| formula | space group | method | result |
|---|---|---|---|
| Cd₂Hg₂SeTe₃ | Pmm2 | DFT (r2SCAN) | cell volume V 269.8 Å³; number of atoms in the cell 8 |
| Ag₆AlSn | Pmm2 | DFT-PBE | cell volume V (8 atoms) 146.4 Å³ |